Computed values

MACE-MPA-0 (machine-learned potential) gives Au2Ca2AsSb in P3m1 a unit-cell volume of 145.2 Å³ and a number of formula units Z of 1. r2SCAN gives SrIn2As2 in P63/mmc a unit cell volume of 285.9 Å³ and a number of formula units Z of 2. PBE+D3(BJ) gives Hf2Br3Cl3 in P-62m (remark: doubtful) a unit cell volume (8 atoms) of 227.9 Å³. HSE06 predicts that SnMnN2 in I-42d (remark: not the ground state) has a volume of the conventional unit cell of 228.4 Å³, a number of formula units Z of 4 and a volume per atom of 14.27 Å³. r2SCAN gives AlCaSi in Cmcm a volume of the conventional unit cell of 249.5 Å³ and a number of formula units Z of 4. r2SCAN gives In2TiHf3C2 in P3m1 a cell volume V of 135.8 Å³ and a number of formula units Z of 1. PBEsol gives potassium hexafluorostannate(IV) (K2SnF6) in Fm-3m a cell volume V (36 atoms) of 607.8 Å³. PET-OMAD-S (machine-learned potential) gives MoNbAs4 in P1 a conventional cell volume of 102.9 Å³ and a number of atoms in the cell of 6. optB86b-vdW predicts that GaIn3Se3S in R3m has a conventional cell volume (hexagonal axes) of 664.0 Å³ and a number of atoms in the cell of 24. revPBE predicts that Na3InO2 in Pmmm has a volume of the unit cell (Z = 1) of 113.5 Å³. PET-MAD-S 1.6 (machine-learned potential) predicts that Pb5SrTe6 in C2/m has a unit-cell volume (Z = 2) of 851.8 Å³. r²SCAN+rVV10 gives calcium hexafluoroplumbate (CaPbF6) in Fm-3m a unit cell volume of 634.9 Å³ and a number of atoms in the cell of 32.